r2SCAN with HSE06 band edges run on Sb contact on GaAs(001) (remark: this method failed a lab check: a barrier's change between two contacts on one III–V crystal; this method failed a lab check: a barrier's change between two nitrides or other such compounds on Si or Ge) finished: n-type SBH = 0.729 eV, p-type SBH = 0.497 eV [experiment: Sb on GaAs: Schottky barrier for electrons = 0.86 eV (300 K, n-type, highest reported value), Schottky barrier for holes = 0.49 eV (p-type, 0.8 ML Ga interlayer)]
r2SCAN with HSE06 band edges run on BeAu contact on AlGaSb2(001) (remark: this method failed its lab check) finished: n-type SBH = 0.54 eV, p-type SBH = 0.31 eV
r2SCAN+rVV10 with HSE06 band edges run on Fm-3m Pt(100) on Fm-3m HgF2(111), fit 3 (remark: this method failed a lab check: a barrier's change between two metals on one substrate) finished: n-type SBH = 0.0730 eV, p-type SBH = 2.41 eV
r2SCAN+rVV10 with HSE06 band edges run on Ag(111) on top of SrHfO3(001) finished: n-type SBH = 2.22 eV
r2SCAN+rVV10 with HSE06 band edges run on P-6m2 WC(11-20) on P4/nmm Ba2OTe(001) (remark: this method failed a lab check: a barrier's change between two metals on one substrate) finished: n-type SBH = 0.421 eV, p-type SBH = 2.00 eV
r2SCAN+rVV10 with HSE06 band edges run on single-layer PtSe2 on a TiC(100) electrode (remark: this method failed a lab check: a barrier's change between two contacts, against spectra) finished: n-type SBH = 0.648 eV, p-type SBH = 1.093 eV
r2SCAN+rVV10 with HSE06 band edges run on hexagonal Zr(0001) on top of monoclinic As2S3(010) (remark: this method failed a lab check: a barrier's change between two metals on one substrate) finished: n-type SBH = 1.42 eV, p-type SBH = 1.29 eV
r2SCAN+rVV10 with HSE06 band edges run on rhombohedral Bi3Se4(0001) on top of orthorhombic GeS(100) (remark: this method failed a lab check: a barrier's change between two metals on one substrate) finished: n-type SBH = 1.16 eV, p-type SBH = 0.53 eV
r2SCAN with HSE06 band edges run on Ni5Ga3 on AlGaAs2(001) (remark: this method failed its lab check) finished: n-type SBH = 0.97 eV, p-type SBH = 0.77 eV
r2SCAN+rVV10 with HSE06 band edges run on tetragonal Hf3Si2(110) on top of tetragonal AgAlSe2(101) (remark: this method failed a lab check: a barrier's change between two metals on one substrate) finished: n-type SBH = 0.206 eV, p-type SBH = 2.11 eV
r2SCAN+rVV10 with HSE06 band edges run on single-layer PtTe2 on a 1T-TaSe2 electrode (remark: this method failed a lab check: a barrier's change between two contacts, against spectra) finished: n-type SBH = 0.754 eV, p-type SBH = -0.103 eV
r2SCAN+rVV10 with HSE06 band edges run on trigonal Ta2C(01-11) on top of cubic GaP(110) (remark: this method failed a lab check: a barrier's change between two metals on one substrate) finished: n-type SBH = 0.71 eV, p-type SBH = 1.51 eV